DFT results

Pd<sub>5</sub>Au<sub>2</sub>O<sub>8</sub> (P-1)
functional: DFT (r2SCAN)
density: 8.80 g/cm³
energy above competing phases: 46 meV/atom
cohesive energy: 3.73 eV/atom

tetragonal Mo<sub>5</sub>Si<sub>3</sub>(101) grown on rhombohedral Sr<sub>3</sub>P<sub>2</sub>O<sub>8</sub>(0001)
functional: r2SCAN+rVV10
shortest distance across: 2.22 Å
interface dipole: 3.28 eV

Y2ScInN4 (Pmmm)
functional: DFT (LDA)
volume: 13 Å³ per atom

Fe<sub>2</sub>Pt<sub>9</sub>Au (P4/mmm)
functional: DFT (r2SCAN)
remark: metallic, and in good metals electrons carry most of the heat
bulk over shear modulus: 3.31
longitudinal sound speed: 4.23 km/s
transverse sound speed: 1.96 km/s
mean sound speed: 2.21 km/s
Debye temperature: 266 K
minimum lattice thermal conductivity: 0.74 W/(m K)

Y2IrO5 (P-1)
functional: DFT (r2SCAN)
remark: the magnetic order is undecided
magnetisation: 0.05 T
lead of parallel spins over the best other order: 0.0 meV per magnetic atom

C incorporated on Ge or Si sites at the boundary between the Si<sub>0.5</sub>Ge<sub>0.5</sub> layer and the underlying Si(110), 1.19×10¹⁴ per cm²
functional: DFT (r2SCAN)
remark: the alloy is an ordered stand-in
segregation energy (from the interior of Si): -0.09 eV
segregation energy (from the interior of Si0.5Ge0.5): -0.14 eV
partition energy (inside Si0.5Ge0.5 less inside Si): 0.06 eV
shift of the band offsets (Si0.5Ge0.5 less Si): 0.00 eV

FePS (P2/m)
functional: DFT (r2SCAN)
formation energy: -0.4 eV per atom

BiB2O4F (P32), S on F's site
functional: hybrid DFT (HSE06)
transition level above valence band (+3/+2): 0.73 eV
transition level below conduction band (+3/+2): 5.22 eV
transition level above valence band (+2/+1): 1.31 eV
transition level below conduction band (+2/+1): 4.64 eV
transition level above valence band (+1/0): 1.94 eV
transition level below conduction band (+1/0): 4.01 eV